Task: estimate the PET-MAD-S 1.6 (machine-learned potential) result for orthorhombic Ga6Hf5 (space group Cmmm, orthorhombic).
Answer: conventional cell volume 397.5 Å³ and number of formula units Z 2

Task: estimate the r2SCAN+U result for Ca4Ni11FeO16 (space group R-3m).
Answer: cell volume V (hexagonal axes, 96 atoms) 976.3 Å³

Task: estimate the r2SCAN result for rhombohedral CaSrNI (space group R-3m, rhombohedral).
Answer: volume of the unit cell (hexagonal axes, 24 atoms) 596.2 Å³ and volume per atom 24.84 Å³

Q: What does r2SCAN give for Ag2PuCl6 (space group C2/m)?
A: The volume of the conventional unit cell is 481.3 Å³ and the number of atoms in the cell is 18.

Q: What does r2SCAN give for tetragonal CuPd5Eu2 (space group P4/mmm, tetragonal)?
A: The unit cell volume is 140.7 Å³ and the number of formula units Z is 1.

Q: What does LDA give for ScYAlN3 (space group P3m1)?
A: The unit-cell volume (6 atoms) is 65.73 Å³ and the volume per atom is 10.95 Å³.

Task: estimate the HSE06 result for orthorhombic PtTa (space group Pmma, orthorhombic).
Answer: unit cell volume (Z = 2) 64.44 Å³ and volume per atom 16.11 Å³

Task: estimate the r2SCAN+rVV10 result for MgHfN2 (space group R-3m).
Answer: conventional cell volume (hexagonal axes) 132.8 Å³, number of formula units Z 3 and volume per atom 11.07 Å³

Task: estimate the r2SCAN result for V3WFe8Ga4 (space group Pm-3m).
Answer: conventional cell volume 197.4 Å³ and number of formula units Z 1

Q: What does PET-MAD-S 1.6 (machine-learned potential) give for orthorhombic In2Ga3As4Sb (space group Imm2, orthorhombic)?
A: The unit-cell volume is 523.8 Å³ and the number of formula units Z is 2.

Q: What does GFN1-xTB (tight binding) give for aluminum arsenide?
A: The volume of the conventional unit cell is 173.7 Å³ and the number of formula units Z is 4.

Q: What does revTPSS give for tetragonal PtCo2Fe3 (space group P4/mmm, tetragonal)?
A: The cell volume is 71.35 Å³ and the number of formula units Z is 1.

Q: What does PET-OMat-S (machine-learned potential) give for In5GaAs6 (space group P31m)?
A: The unit cell volume is 343.4 Å³ and the number of atoms in the cell is 12.

Q: What does PBEsol give for gallium arsenide?
A: The unit cell volume (8 atoms) is 181.2 Å³.

Q: What does PBEsol give for trigonal Ca2AsH (space group P-3m1, trigonal)?
A: The unit cell volume is 97.05 Å³, the number of formula units Z is 1 and the volume per atom is 24.26 Å³.

Q: What does rSCAN give for CsCl-type RuTi?
A: The unit cell volume (2 atoms) is 28.81 Å³.